Simulation summary

Calculations on rhombohedral AgAl6 (R-3, rhombohedral) with LDA yield an average DOS within approximately ±0.2 eV of the Fermi level of 0.354 states/eV per atom.
Calculations on tetragonal TiNbCN (P4/mmm, tetragonal) with PBE yield an average DOS within approximately ±0.2 eV of the Fermi level of 0.395 states/eV per atom and a mean magnitude of the group velocity on the Fermi surface of 6.990 10⁵ m/s.
Calculations on A15 V3Sn (Pm-3n) with PBE yield an average DOS within approximately ±0.2 eV of the Fermi level of 1.481 states/eV per atom.
Calculations on ε-dititanium nitride (+1.2% biaxial strain parallel to (001)) with LDA yield an average DOS within approximately ±0.2 eV of the Fermi level of 0.470 states/eV per atom, a strain energy Es of 5.206 meV/atom and an average in-plane stress (tensile positive) of 5.719 GPa.